Rh2TaZr [Amm2] | r2SCAN meta-GGA | bare plasma frequency ω_pl: 4.08 eV | root-mean-square Fermi velocity: 3.85 ×10⁵ m/s | interconnect figure of merit ρλ: 12.6 ×10⁻¹⁶ Ω m² | lowest plasma frequency ω_p: 2.95 eV | maximum plasma frequency: 5.00 eV | electrical resistivity times electron mean free path (ρ·λ) for transport along the best axis: 8.88 ×10⁻¹⁶ Ω m²
Zn5Pd6Ni [Cmmm] | r2SCAN meta-GGA | bare plasma frequency ω_pl: 4.03 eV | root-mean-square Fermi velocity: 5.35 ×10⁵ m/s | interconnect figure of merit ρλ: 18.2 ×10⁻¹⁶ Ω m² | lowest plasma frequency ω_p: 2.89 eV | maximum plasma frequency: 5.16 eV | electrical resistivity times electron mean free path (ρ·λ) for transport along the best axis: 12.2 ×10⁻¹⁶ Ω m²
Ni3Te4 [Fd-3m] | r2SCAN meta-GGA | bare plasma frequency ω_pl: 3.69 eV | root-mean-square Fermi velocity: 4.34 ×10⁵ m/s | interconnect figure of merit ρλ: 17.9 ×10⁻¹⁶ Ω m² | spin polarization of the current: 12 %
BiInCu [F-43m] | r2SCAN meta-GGA | bare plasma frequency ω_pl: 7.74 eV | root-mean-square Fermi velocity: 11.2 ×10⁵ m/s | interconnect figure of merit ρλ: 9.66 ×10⁻¹⁶ Ω m²